Pb4CdHgS4Se2 (P1) was studied in PET-OMat-S (machine-learned potential), where its unit cell volume equals 336.8 Å³ and its number of atoms in the cell equals 12. Within r2SCAN+rVV10, Ag₂Te₃ (Immm) is found to have a unit cell volume of 282.2 Å³ and a number of atoms in the cell of 10. Within SevenNet-l3i5 (machine-learned potential), TaMo (Cmmm) is found to have a cell volume V (Z = 2) of 68.01 Å³. Within DFT (LDA), MgZnTe₂ (P3m1) is found to have a cell volume of 242.1 Å³ and a number of atoms in the cell of 8. Within SevenNet-0+D3(BJ) (machine-learned potential), Ga₂SeS (P6̄m2) is found to have a cell volume V (8 atoms) of 185.2 Å³ and a volume per atom of 23.15 Å³. PbSnTe₂ (C2/m) was studied in MACE-MPA-0 (machine-learned potential), where its unit cell volume equals 545.8 Å³ and its number of formula units Z equals 4. Pb₃SnO (Pm3̄m) was studied in DFT-PBE, where its volume of the conventional unit cell (Z = 1) equals 132.1 Å³. Within DFT-r2SCAN, BaCaCoN₂ (C2/m) is found to have a volume of the unit cell of 381.6 Å³ and a number of atoms in the cell of 20. α-MnSe was studied in DFT-HSE06 (remark: not the ground state), where its unit cell volume (8 atoms) equals 165.4 Å³ and its volume per atom equals 20.68 Å³. Within r2SCANh, NaBa₃₁Ti₇PN₃₂ (P1) is found to have a unit-cell volume of 1510 Å³ and a number of atoms in the cell of 72. Within DFT-PBEsol, pyrite-type OsS2 (Pa-3) is found to have a cell volume (Z = 4) of 176.4 Å³. Within rev-vdW-DF2, W₂SeTe₃ (P3m1) is found to have a unit-cell volume of 149.7 Å³ and a number of formula units Z of 1. TlInZnSiTe4 (I222) was studied in DFT-HSE06, where its unit-cell volume equals 494.6 Å³ and its number of formula units Z equals 2. KFe2Te3 (P21/m) was studied in DFT-r2SCAN, where its unit-cell volume (Z = 2) equals 382.6 Å³. Within r2SCAN+rVV10, Sn4Sb2P (R-3m) is found to have a volume of the conventional unit cell (hexagonal axes, 21 atoms) of 567.0 Å³ and a volume per atom of 27.00 Å³. Lu₂Si₂O₇ (P2₁/c) was studied in DFT-r2SCAN, where its conventional cell volume (22 atoms) equals 272.9 Å³. ZrZn2Sb (I-4m2) was studied in rSCAN, where its unit cell volume equals 148.0 Å³, its number of atoms in the cell equals 8 and its volume per atom equals 18.50 Å³. Within r2SCAN+rVV10, Co₂B₂O₃Se₃ (P1) is found to have a volume of the conventional unit cell of 1142 Å³ and a number of atoms in the cell of 80. W2Si (P-31m) was studied in DFT-PBEsol, where its volume of the unit cell equals 157.4 Å³, its number of atoms in the cell equals 9 and its volume per atom equals 17.49 Å³. CuCd₂ScTe₄ (I4̄2m) was studied in HSE03, where its unit cell volume equals 529.3 Å³ and its number of formula units Z equals 2. Ni₂CuAl (P4/mmm) was studied in DFT-r2SCAN, where its cell volume V (Z = 1) equals 44.86 Å³. WMoPt₂ (P4/mmm) was studied in DFT-HSE06, where its unit cell volume equals 60.19 Å³ and its number of formula units Z equals 1. Mg₂Au₃Ag₃ (Immm) was studied in PET-OMat-S (machine-learned potential), where its volume of the conventional unit cell equals 288.6 Å³, its number of atoms in the cell equals 16 and its volume per atom equals 18.04 Å³. TaGe (F4̄3m) was studied in LAK, where its conventional cell volume equals 206.9 Å³ and its number of atoms in the cell equals 8.